r²SCAN gives orthorhombic Sc6CuAl5 [#65] a width of the energy range where the principal components of Re ε differ in sign of 0.00 eV and an average interband ε₂ between 800 and 2500 nm of 19.
r²SCAN predicts that monoclinic InGaBP3 [#8] has a formation energy from the elements of -0.27 eV atom⁻¹.
a dielectric-dependent hybrid+SOC gives the β-Ga2O3/β-(AlxIn1−x)2O3 (x = 0.75) heterojunction (substrate: β-Al0.75In0.5Ga0.75O3(010)) a conduction-band offset (β-Al1.5In0.5O3 minus β-Ga2O3) of 0.851 eV, a calculated band gap E_g of β-Ga2O3 of 4.866 eV and a calculated band gap E_g of β-Al1.5In0.5O3 of 5.982 eV.
r2SCAN+rVV10 predicts that Ga3VO7 [R3m] (-1% biaxial strain in the (11-20) plane) has an E(ε) − E(0) of 1.707 meV/atom and a half-trace of the in-plane stress tensor (compression negative) of -2.310 GPa.
r2SCAN with HSE06 band edges gives interstitial copper (Cu(i)) in sulvanite (Cu3VS4) a ZPL (h⁺ capture at q = 0) of 1.40 eV, a lattice relaxation energy for hole capture by the 0 charge state of 0.03 eV, an emission peak energy for radiative hole capture in charge state 0 of 1.36 eV and a photoluminescence linewidth at 300 K for recombination of a valence-band hole with the defect in charge state 0 of 0.10 eV.
r²SCAN gives AuZn on GaN(0001) an interface energy per unit area of 1.15 J m-2.
r²SCAN gives the rhombohedral BaSr2V2O8 (10-11) surface [#166] (terminated by half a plane of Ba over Sr) a surface energy σ of 0.74 J m-2.
HSE06 gives orthorhombic NiRuPt2 [#47] a calculated band gap of 0.00 eV.
r2SCAN+rVV10 gives monoclinic KTa2Te4 [#12] a Ta 5d PDOS at E_F (states/eV/Ta atom) of 1.03, a Te 5s PDOS at E_F (states/eV/Te atom) of 0.006 and a Te 5p PDOS at E_F (states/eV/Te atom) of 0.28.
r²SCAN predicts that hexagonal YCuIn [#189] (remark: metallic, and in good metals electrons carry most of the heat) has a κ_e (Wiedemann–Franz, 300 K) of 30 W/(m K), a B/G of 1.73, a longitudinal elastic wave velocity (v_l) of 4.56 km/s, a shear-wave speed c_s of 2.61 km/s, a Debye-averaged speed of sound of 2.90 km/s, a characteristic Debye temperature Θ of 313 K and a minimum lattice thermal conductivity κ_min of 0.72 W/(m K).
In experiments on SrCl2 (Fm-3m), the C44 is 9.72 GPa. r2SCAN+D3 predicts that cubic SrCl2 has an elastic stiffness constant C33 of 76.7 GPa, an elastic stiffness constant C44 of 10.4 GPa and an elastic stiffness constant C66 of 10.4 GPa.
HSE06 predicts that tetragonal MnCuN [#129] (at 12 GPa) (remark: doubtful: it relaxed to a cell whose proportions differ from the given one's by over 8%) has a magnetic moment per atom of 1.26 μB per atom.
r2SCAN+rVV10 predicts that BiInCl6 [C2] has a formation energy from the elements of -1.33 eV atom⁻¹.
r²SCAN predicts that tetragonal Hf2Pt9Ge [#123] has a mean Bader effective charge Q_B of Hf of 2.01 e, a mean Bader effective charge Q_B of Pt of -0.53 e and a mean Bader effective charge Q_B of Ge of 0.74 e.
r²SCAN gives tetragonal Ca2OTe [#129] an rms vibrational amplitude of calcium in the c direction at 298 K of 0.116 angstrom, a Ca RMS displacement ⊥ c at 298 K of 0.101 angstrom, an rms vibrational amplitude of oxygen in the c direction at 298 K of 0.090 angstrom, an O RMS displacement ⊥ c at 298 K of 0.097 angstrom, an rms vibrational amplitude of tellurium in the c direction at 298 K of 0.102 angstrom and a Te RMS displacement ⊥ c at 298 K of 0.103 angstrom.
r2SCAN+rVV10 predicts that orthorhombic Cs2SmF5 [#62] has a calculated density of 5.23 g/cc and a formation energy with respect to competing phases of -9 meV/atom.
r2SCAN+rVV10 gives tetragonal CuIn2PSe2 [#119] a formation energy from the elements of -0.47 eV atom⁻¹.
r2SCAN shifted to the HSE06 gap+SOC predicts that orthorhombic CsRb2AlBi2 [#72] has a refractive index n along [100] at λ = 589 nm of 3.26, a refractive index for 589 nm light polarised parallel to the b-axis of 2.84 and a real part of the refractive index for E ∥ c at 589 nm of 3.45.
r²SCAN predicts that tetragonal La2MnNi3P4 [#115] has a lanthanum electric field gradient (V_zz) of -0.52 ×10²¹ V/m², an EFG asymmetry (La) of 0.98, a magnitude of e²qQ/h at the La site of 2.61 MHz, a position of the highest-frequency peak in the lanthanum NQR spectrum of 0.501 MHz, a manganese electric field gradient (V_zz) of 0.73 ×10²¹ V/m² and an EFG asymmetry (Mn) of 0.00.
r2SCAN+SOC predicts that monoclinic C18H30O24Zn3 [#5] has a valence-band spin splitting of 1 meV and a conduction-electron spin splitting of 0.00 meV.
r²SCAN predicts that monoclinic Ca2Co2Ga3 [#12] has a calculated density of 5.24 g/cc.
r2SCAN with HSE06 band edges gives the crystalline W3AlC4–HfSiO4 interface, with 4.5 interfacial O atoms per nm² (remark: a learned potential made the glass; doubtful) a Schottky barrier Φ_p of 4.201 eV.
r2SCAN+rVV10 with HSE06 band edges predicts that selenium on the tellurium site (Se(Te)) in cubic Cd4TeSe3 [#215] (in the growth that favours it most) has a formation energy (charge 0, Fermi level at VBM) of -0.07 eV.
r²SCAN predicts that Cs2BaMgI2Br4 [I4/mmm] has a frequency of the lowest Γ-point optical mode (negative values denote imaginary frequencies) of -29.77 cm^-1, an average electronic part of the relative permittivity of 2.975, a long-wavelength refractive index n_∞ averaged over polarisation directions of 1.725 and a linear birefringence (e-ray index minus o-ray index) of 0.031.